crystal; symmetry; system; functional; remark; result; measured
Cu2CdSiTe4 (103) [I-42m]/HfSe3 (101) [P21/m] heterojunction; -; -; r²SCAN+rVV10 with HSE06 band edges; -; "valence band step from the substrate to the film 0.23 eV; conduction band step from the substrate to the film 0.55 eV"; -
CaFe2Si2; I4/mmm; -2% uniaxial strain along [001]; PBEsol+DMFT; -; "highest long-lived on-site d-electron moment in the paramagnetic (PM) phase 0.483 μB; instantaneous d-shell moment (maximum over sites) 1.740 μB; mass enhancement factor 1.583"; -
Ga2V2O7; C2/c; at T = 300 K; r²SCAN+U; -; "wavenumber below which vibrational modes carry 50% of the heat current 61 1/cm; wavenumber below which vibrational modes carry 90% of the heat current 260 1/cm"; -
Ag2SnGeBr6; R3; -; MACE-MPA-0+D3(BJ) (machine-learned potential); -; formation energy from the elements -0.8 eV/atom; -
Ca2MgHgS4; I-42m; -; r2SCAN; -; "ρ 3.28 g/cm3; formation energy ΔEcp relative to the most competing phases 205 meV per atom; E_coh 3.77 eV/atom"; -
Ta2C (0001) [P-3m1]/LaVO4 (010) [P21/c] interface; -; -; r²SCAN+rVV10 with HSE06 band edges; this method failed a lab check: a barrier's change between two metals on one substrate; "Schottky barrier Φn 0.80 eV; Schottky barrier Φp 4.31 eV"; -
SrNiS3; P63/mmc; -; PBEsol; -; volume per atom 19 Å³ per atom; -
Nb2MoO8; P1; interstitial O; r²SCAN with HSE06 band edges; -; "ZPL position for hole capture by a center of charge -2 1.65 eV; lattice relaxation energy for hole capture by the -2 charge state 0.90 eV; classical hole capture barrier (q = -2) 0.16 eV; luminescence band maximum for radiative capture of a hole by the defect with charge -2 0.75 eV"; -
PbS; Cmcm; -; HSE06 with spin–orbit coupling; -; "intrinsic a-axis thermopower at 600 K 482 μV/K; intrinsic a-axis thermopower at 900 K 436 μV/K; intrinsic Sbb(600 K) -1120 μV/K; intrinsic Sbb(900 K) -876 μV/K; intrinsic Seebeck coefficient along the c axis at 600 K 297 μV/K; intrinsic Seebeck coefficient along the c axis at 900 K 239 μV/K"; -
C8H20BiCuI5N; P-1; -; r²SCAN shifted to the HSE06 gap with spin–orbit coupling; -; "calculated excess of the optical onset over the energy gap 0.05 eV; optical absorption edge at 10 μm⁻¹ (direct transitions only) 2.94 eV; absorption coefficient at 589 nm from direct transitions 0.00 per μm; η_max of an ideal 0.5 μm thick solar cell (direct transitions only) 16.6 %"; -
FeTiO3; P1; -; r²SCAN+U; -; "pressure coefficient of the highest-frequency mode 3.3 cm-1/GPa; mode Grüneisen parameter γ(ω_max) 0.86; minimum mode Grüneisen parameter for frequencies at or above 50 cm-1 0.73; elastic bulk modulus 182 GPa"; FeTiO3 (ilmenite, R-3): bulk modulus = 177 GPa (K' fixed at 4, high-pressure X-ray diffraction)
YAsS2; Cm; -; r2SCAN; -; volume per atom 28 Å³ per atom; -
Al7P2As3Sb2; R3m; -1.5% biaxial strain in the (10-10) plane; PET-MAD-S 1.6 (machine-learned potential); without LO-TO splitting; highest phonon wavenumber at q = 0 (without LO–TO splitting) 449 1/cm; -
CdAl4P4Se; R3m; neutral Se vacancy, Se-rich; r2SCAN; -; "defect formation energy (no ionic relaxation) 3.59 eV; ΔM_net 0.0 μB"; -
Ba2Ga2Al3; C2/m; -; r2SCAN; -; "modulus of the gallium nuclear quadrupole coupling e²Qq/h 31.9 MHz; max. NQR freq. (Ga) 16.0 MHz"; -
B2NAs; P-4m2; under uniaxial strain of +0.8% in the [001] direction; r2SCAN; -; lowest optical phonon frequency at Γ (imaginary shown as negative) 326.6 1/cm; -